{"compound": "C12H8ClNO5S", "space_group": "P-1", "method": "r2SCAN+rVV10", "effective mass of electrons [mₑ]": 5.70}
{"compound": "C14H8S6", "space_group": "P21/c", "system": "at 3 GPa", "method": "vdW-DF-cx", "effective mass of electrons [mₑ]": 1.73}
{"compound": "K6NbAs3O", "space_group": "P213", "method": "r2SCAN+rVV10", "effective mass of electrons [mₑ]": 1.20}
{"compound": "Na2UPu2S6", "space_group": "C2/m", "method": "r2SCAN+rVV10", "effective mass of electrons [mₑ]": 8.20}
{"compound": "Hf3N4 (hafnium(IV) nitride)", "space_group": "Pnma", "method": "r²SCAN", "effective mass of electrons [mₑ]": 0.66}
{"compound": "Y2LuF3Br6", "space_group": "C2/m", "method": "rVV10", "effective mass of electrons [mₑ]": 0.69}
{"compound": "SrAl2Te2Se2", "space_group": "Cccm", "method": "r2SCAN+rVV10", "effective mass of electrons [mₑ]": 0.44}
{"compound": "WTe3O12", "space_group": "P2", "method": "r²SCAN", "effective mass of electrons [mₑ]": 0.62}
{"compound": "C12H8AgN5O3", "space_group": "C2", "system": "at 2 GPa", "method": "HISS", "effective mass of electrons [mₑ]": 1.73}
{"compound": "RbGa3", "space_group": "I-4m2", "method": "r²SCAN", "effective mass of electrons [mₑ]": 0.69}
{"compound": "ordered Ga0.5Al0.5Sb", "space_group": "Pmc21", "method": "BLYP", "effective mass of electrons [mₑ]": 0.04}
{"compound": "Na2Ba2B10O17(OH)2", "space_group": "C2", "method": "r²SCAN", "effective mass of electrons [mₑ]": 0.66}